First-principles data

Calculations on tetragonal Ta2Ni(211) grown on tetragonal Ba2PbO4(001) with r²SCAN+rVV10 yield a shortest nearest-neighbor distance across the interface of 1.87 Å and an interface dipole of 2.17 eV. With r²SCAN+rVV10, we obtain for Pm-3m BaMoO3(100) on R-3m Ba3Nb2O8(01-12) a shortest nearest-neighbor distance across the interface of 2.01 Å and an interface dipole of 0.72 eV. Calculations on orthorhombic Fe3Al2Si4(001) grown on monoclinic ZrSe3(101) with r²SCAN+rVV10 yield a shortest nearest-neighbor distance across the interface of 2.30 Å and an interface dipole of -1.19 eV. Calculations on hexagonal Hf(10-10) grown on tetragonal NbP(001) with r²SCAN+rVV10 yield a shortest nearest-neighbor distance across the interface of 2.80 Å. With r²SCAN+rVV10, we obtain for P-6m2 MoP(10-10) on I-42d AgGaSe2(110) a shortest nearest-neighbor distance across the interface of 2.30 Å and an interface dipole of 0.57 eV. Calculations on R-3m PdCoO2(0001) on Pnma GdGaO3(001) with r²SCAN+rVV10 yield a shortest nearest-neighbor distance across the interface of 1.98 Å and an interface dipole of -0.29 eV. With r²SCAN+rVV10, we obtain for Pm-3m HoTl(111) on P212121 Ag2GeO3(010) a shortest nearest-neighbor distance across the interface of 2.05 Å and an interface dipole of -1.82 eV. With r²SCAN+rVV10, we obtain for tetragonal Sn(110) grown on orthorhombic LaAsTe(001) a shortest nearest-neighbor distance across the interface of 2.87 Å and an interface dipole of 0.794 eV. With r²SCAN+rVV10, we obtain for Pm-3m TmIn3(111) on Fm-3m ZrO2(111) a shortest nearest-neighbor distance across the interface of 2.12 Å and an interface dipole of -0.02 eV. With r²SCAN+rVV10, we obtain for Pm-3m YZn(100) on Fm-3m LaN(100) a shortest nearest-neighbor distance across the interface of 1.99 Å and an interface dipole of 2.02 eV. With r²SCAN+rVV10, we obtain for Fd-3m MgAl2O4(100) on P4/nmm LiOH(001) a shortest nearest-neighbor distance across the interface of 1.56 Å. Calculations on tetragonal NbP(001) grown on hexagonal PtSn(10-10) with r²SCAN+rVV10 yield a shortest nearest-neighbor distance across the interface of 2.74 Å.